EAM (force field) predicts that CoCu2Ti4 in R-3m (remark: doubtful: it relaxed to a cell whose proportions differ from the given one's by over 8%) has a Hill shear modulus of 35.90 GPa, a Hill-averaged Young's modulus of 96.75 GPa, an elastic modulus C11 of 175.8 GPa, an elastic modulus C12 of 79.26 GPa, an elastic modulus C13 of 63.84 GPa and an elastic modulus C33 of 185.5 GPa.

PET-OMat-S (machine-learned potential) predicts that Cd1 Se4 Sn1 Zn1 in I-4, tetragonal has a Hill shear modulus of 16.17 GPa, a Hill-averaged Young's modulus of 40.72 GPa, an elastic modulus C11 of 40.90 GPa, an elastic modulus C12 of 22.04 GPa, an elastic modulus C13 of 21.73 GPa and an elastic modulus C33 of 40.71 GPa.

PET-OMat-S (machine-learned potential) gives Mg1 Se2 Te4 Zn5 in P3m1, trigonal (with the lattice vectors of MgCd5Se2Te4) a Hill shear modulus of 13.54 GPa, a Hill-averaged Young's modulus of 32.17 GPa, an elastic modulus C11 of 33.78 GPa, an elastic modulus C12 of 12.48 GPa, an elastic modulus C13 of 4.32 GPa and an elastic modulus C33 of 44.85 GPa.

SevenNet-0 (machine-learned potential) gives Au2 Sn1 Sr1 in R-3m, rhombohedral a Hill shear modulus of 14.63 GPa, a Hill-averaged Young's modulus of 40.25 GPa, an elastic modulus C11 of 91.10 GPa, an elastic modulus C12 of 55.07 GPa, an elastic modulus C13 of 43.57 GPa and an elastic modulus C33 of 52.08 GPa.

MACE-MPA-0 (machine-learned potential) gives C2 Nb2 Zr1 in Immm, orthorhombic a Hill shear modulus of 106.3 GPa, a Hill-averaged Young's modulus of 272.1 GPa, an isotropic Poisson ratio (VRH) of 0.281, a polycrystalline longitudinal elastic wave velocity vl of 7.034 km s⁻¹, a shear sound speed (polycrystalline) of 3.885 km s⁻¹ and an elastic Debye temperature θD of 532.2 K.

GGA-PBEsol predicts that ordered In0.5Al0.5Sb in Pmm2, orthorhombic has a Hill shear modulus of 24.51 GPa, a Hill-averaged Young's modulus of 62.89 GPa, an isotropic Poisson ratio (VRH) of 0.283, an empirically estimated Vickers hardness of 3.701 GPa and a polycrystalline longitudinal elastic wave velocity vl of 4.014 km s⁻¹.

HSE predicts that RuCoPbO6 in P312 (remark: doubtful) has a Hill shear modulus of 82.65 GPa, a Hill-averaged Young's modulus of 217.4 GPa, an elastic modulus C11 of 339.3 GPa, an elastic modulus C12 of 148.4 GPa, an elastic modulus C13 of 142.2 GPa and an elastic modulus C33 of 244.8 GPa.

PET-OMAD-S+D3(BJ) (machine-learned potential) predicts that Ge1 S2 Se4 Sn2 in P3m1, trigonal (remark: doubtful: it relaxed to a cell whose proportions differ from the given one's by over 8%) has a Hill shear modulus of 21.39 GPa, a Hill-averaged Young's modulus of 55.66 GPa, an elastic modulus C11 of 114.4 GPa, an elastic modulus C12 of 42.36 GPa, an elastic modulus C13 of 32.16 GPa and an elastic modulus C33 of 41.02 GPa.

PET-MAD-S 1.6 (machine-learned potential) gives In5N4P in R3m a Hill shear modulus of 42.00 GPa, a Hill-averaged Young's modulus of 112.3 GPa, an elastic modulus C11 of 179.9 GPa, an elastic modulus C12 of 82.78 GPa, an elastic modulus C13 of 73.46 GPa and an elastic modulus C33 of 212.9 GPa.

PET-OMAD-S (machine-learned potential) gives ordered CdS0.25Se0.5Te0.25 in P2/m, monoclinic a Hill shear modulus of 27.81 GPa, a Hill-averaged Young's modulus of 72.58 GPa, an isotropic Poisson ratio (VRH) of 0.305, a polycrystalline longitudinal elastic wave velocity vl of 3.776 km s⁻¹, a shear sound speed (polycrystalline) of 2.000 km s⁻¹ and an elastic Debye temperature θD of 234.3 K.

MACE-MPA-0 (machine-learned potential) predicts that Mo1 Sb1 Ti1 in I4mm, tetragonal has a Hill shear modulus of 66.09 GPa, a Hill-averaged Young's modulus of 172.4 GPa, an elastic modulus C11 of 219.2 GPa, an elastic modulus C12 of 131.4 GPa, an elastic modulus C13 of 98.03 GPa and an elastic modulus C33 of 229.1 GPa.

r2SCAN+D3(BJ) predicts that Cl4 Na1 O1 V1 in C2, monoclinic has a Hill shear modulus of 10.93 GPa, a Hill-averaged Young's modulus of 27.34 GPa and an isotropic Poisson ratio (VRH) of 0.251.

LDA gives CdZn3O4 in P-4m2 a Hill shear modulus of 30.99 GPa, a Hill-averaged Young's modulus of 86.84 GPa, an elastic modulus C11 of 204.7 GPa, an elastic modulus C12 of 94.20 GPa and an elastic modulus C13 of 136.4 GPa.

GGA-PBEsol predicts that Ca1 Cd2 Mg1 O4 in Cmmm, orthorhombic has a Hill shear modulus of 66.62 GPa, a Hill-averaged Young's modulus of 172.2 GPa, a highest Γ-point phonon frequency of the simulation cell of 500.6 cm^-1, a ΔH_mix relative to CaMg3O4 (Cmmm) and CaCd3O4 (Cmmm) of 23.75 meV per atom, an isotropic Poisson ratio (VRH) of 0.293 and a polycrystalline longitudinal elastic wave velocity vl of 6.177 km s⁻¹.

PET-OMAD-S (machine-learned potential) gives Al1 N3 Sc2 in Immm, orthorhombic a Hill shear modulus of 158.7 GPa, a Hill-averaged Young's modulus of 382.2 GPa, an isotropic Poisson ratio (VRH) of 0.204, a polycrystalline longitudinal elastic wave velocity vl of 9.983 km s⁻¹, a shear sound speed (polycrystalline) of 6.088 km s⁻¹ and an elastic Debye temperature θD of 921.0 K.

PET-OMAD-S (machine-learned potential) predicts that Ba1 Cu1 In1 Zn1 in R3m, rhombohedral has a Hill shear modulus of 13.79 GPa, a Hill-averaged Young's modulus of 37.41 GPa, an elastic modulus C11 of 73.91 GPa, an elastic modulus C12 of 40.97 GPa, an elastic modulus C13 of 25.41 GPa and an elastic modulus C33 of 64.30 GPa.

SevenNet-l3i5 (machine-learned potential) predicts that Ba1 O8 Sb2 Zr1 in P-3m1, trigonal has a Hill shear modulus of 17.86 GPa, a Hill-averaged Young's modulus of 47.84 GPa, an elastic modulus C11 of 100.5 GPa, an elastic modulus C12 of 63.78 GPa, an elastic modulus C13 of 20.44 GPa and an elastic modulus C33 of 65.62 GPa.

MACE-MPA-0 (machine-learned potential) predicts that Ir3 Mg4 Pt4 Rh1 Zn4 in P-43m, cubic has a Hill shear modulus of 55.54 GPa, a Hill-averaged Young's modulus of 149.1 GPa, an elastic modulus C11 of 187.2 GPa, an elastic modulus C12 of 142.7 GPa, an elastic modulus C44 of 100.8 GPa and an isotropic Poisson ratio (VRH) of 0.342.

PET-MAD-S 1.6+D3(BJ) (machine-learned potential) gives ordered HgI2Br0.5Cl0.5 in P1, triclinic a Hill shear modulus of 4.55 GPa, a Hill-averaged Young's modulus of 11.84 GPa, a highest Γ-point phonon frequency of the simulation cell of 308.1 cm^-1, a ΔH_mix relative to HgI2Cl (P1) and HgI2Br (P1) of 0.411 meV per atom and an isotropic Poisson ratio (VRH) of 0.301.

HSE predicts that Hf1 Ni6 Zn1 in P-6m2, hexagonal (remark: doubtful) has a Hill shear modulus of 53.31 GPa, a Hill-averaged Young's modulus of 144.4 GPa, an elastic modulus C11 of 232.6 GPa, an elastic modulus C12 of 159.6 GPa, an elastic modulus C13 of 100.5 GPa and an elastic modulus C33 of 299.0 GPa.

PET-OMat-S (machine-learned potential) predicts that Cd2 Hg1 Se2 Te1 in Cm, monoclinic has a Hill shear modulus of 13.58 GPa, a Hill-averaged Young's modulus of 36.53 GPa, an isotropic Poisson ratio (VRH) of 0.345, a polycrystalline longitudinal elastic wave velocity vl of 3.070 km s⁻¹, a shear sound speed (polycrystalline) of 1.492 km s⁻¹ and an elastic Debye temperature θD of 156.8 K.

PET-MAD-S 1.6 (machine-learned potential) predicts that HgInGa4Te8 in P-42m has a Hill shear modulus of 16.37 GPa, a Hill-averaged Young's modulus of 41.40 GPa, an elastic modulus C11 of 45.63 GPa, an elastic modulus C12 of 28.02 GPa, an elastic modulus C13 of 19.42 GPa and an elastic modulus C33 of 40.66 GPa.

PET-OMat-S (machine-learned potential) gives Al2 As1 B2 N2 Sb1 in Cm, monoclinic a Hill shear modulus of 77.43 GPa, a Hill-averaged Young's modulus of 190.6 GPa, an isotropic Poisson ratio (VRH) of 0.231, a polycrystalline longitudinal elastic wave velocity vl of 6.984 km s⁻¹, a shear sound speed (polycrystalline) of 4.132 km s⁻¹ and an elastic Debye temperature θD of 568.9 K.

PET-OMat-S (machine-learned potential) predicts that Ge4 Mo2 V1 Zr3 in Amm2, orthorhombic has a Hill shear modulus of 85.61 GPa, a Hill-averaged Young's modulus of 216.1 GPa, a highest Γ-point phonon frequency of the simulation cell of 295.5 cm^-1, a ΔH_mix relative to V2MoGe2 (P4/mbm) and Zr2MoGe2 (P4/mbm) of 25.50 meV per atom, an isotropic Poisson ratio (VRH) of 0.262 and a polycrystalline longitudinal elastic wave velocity vl of 5.845 km s⁻¹.

PET-OMat-S (machine-learned potential) gives Al5 Cu2 Ni2 Si3 in Fmm2, orthorhombic a Hill shear modulus of 50.31 GPa, a Hill-averaged Young's modulus of 131.4 GPa, an isotropic Poisson ratio (VRH) of 0.305, a polycrystalline longitudinal elastic wave velocity vl of 6.423 km s⁻¹, a shear sound speed (polycrystalline) of 3.399 km s⁻¹ and an elastic Debye temperature θD of 461.4 K.

PET-MAD-S 1.6 (machine-learned potential) gives K2Ba2BiSb in P-4m2 (1 + 1 superlattice) a Hill shear modulus of 10.97 GPa, a Hill-averaged Young's modulus of 27.59 GPa, an isotropic Poisson ratio (VRH) of 0.258, a polycrystalline longitudinal elastic wave velocity vl of 2.910 km s⁻¹, a shear sound speed (polycrystalline) of 1.661 km s⁻¹ and an elastic Debye temperature θD of 151.6 K.

PET-MAD-S 1.6 (machine-learned potential) predicts that Al1 C6 Zr5 in C2/m, monoclinic has a Hill shear modulus of 145.0 GPa, a Hill-averaged Young's modulus of 349.6 GPa, an isotropic Poisson ratio (VRH) of 0.206, a polycrystalline longitudinal elastic wave velocity vl of 8.048 km s⁻¹, a shear sound speed (polycrystalline) of 4.899 km s⁻¹ and an elastic Debye temperature θD of 690.2 K.

PET-OMat-S (machine-learned potential) predicts that PtSn3S7Se in R3m has a Hill shear modulus of 24.40 GPa, a Hill-averaged Young's modulus of 60.82 GPa, an elastic modulus C11 of 69.89 GPa, an elastic modulus C12 of 21.90 GPa, an elastic modulus C13 of 22.07 GPa and an elastic modulus C33 of 89.85 GPa.

GGA-PBEsol predicts that ordered Mg0.5Cd0.25Hg0.25S0.5Se0.5 in Pmm2, orthorhombic has a Hill shear modulus of 15.72 GPa, a Hill-averaged Young's modulus of 42.96 GPa, a highest Γ-point phonon frequency of the simulation cell of 336.0 cm^-1, a ΔH_mix relative to Cd3HgS2Se2 (Pmm2) and Mg3HgS2Se2 (Pmm2) of 0.528 meV per atom, an isotropic Poisson ratio (VRH) of 0.366 and a polycrystalline longitudinal elastic wave velocity vl of 3.957 km s⁻¹.

SevenNet-0 (machine-learned potential) gives Cr1 Pt2 in Immm, orthorhombic (remark: not the ground state; doubtful: it relaxed to a cell whose proportions differ from the given one's by over 8%) a Hill shear modulus of 66.84 GPa, a Hill-averaged Young's modulus of 182.8 GPa, an isotropic Poisson ratio (VRH) of 0.367, a polycrystalline longitudinal elastic wave velocity vl of 4.327 km s⁻¹, a shear sound speed (polycrystalline) of 1.980 km s⁻¹ and an elastic Debye temperature θD of 273.4 K.

PET-OMAD-S (machine-learned potential) gives Br1 Cl5 Ge1 Rb1 Tl1 in Imm2, orthorhombic a Hill shear modulus of 7.19 GPa, a Hill-averaged Young's modulus of 18.59 GPa, a highest Γ-point phonon frequency of the simulation cell of 299.7 cm^-1, a ΔH_mix relative to Rb2GeCl5Br (I4mm) and Tl2GeCl5Br (I4mm) of 1.030 meV per atom, an isotropic Poisson ratio (VRH) of 0.293 and a polycrystalline longitudinal elastic wave velocity vl of 2.399 km s⁻¹.

PET-OMat-S (machine-learned potential) predicts that ordered Hg0.5Cd0.5Se0.25Te0.75 in Amm2, orthorhombic has a Hill shear modulus of 13.24 GPa, a Hill-averaged Young's modulus of 35.32 GPa, an isotropic Poisson ratio (VRH) of 0.334, a polycrystalline longitudinal elastic wave velocity vl of 2.873 km s⁻¹, a shear sound speed (polycrystalline) of 1.434 km s⁻¹ and an elastic Debye temperature θD of 146.3 K.